Crystal	Symmetry	Case	Method	Average Mössbauer isomer shift (IS) referenced to CaSnO3 or SnO2 [mm/s]
Sn4PtNiCa2	Amm2	tin-119 Mössbauer spectra	r2SCAN	2.03
Fe3Sn7	Im-3m	119Sn Mössbauer spectrum	r2SCAN	2.28
SmRu4Sn6	I-42m	119Sn Mössbauer spectrum	r2SCAN	1.88
Sr2Sn3Ge	Pmm2	119Sn Mössbauer spectrum	r2SCAN	2.26
Sn4Ca4Ba3	Immm	tin-119 Mössbauer spectra	r2SCAN	1.85
YNiSn2	Immm	119Sn Mössbauer spectrum	r2SCAN	1.87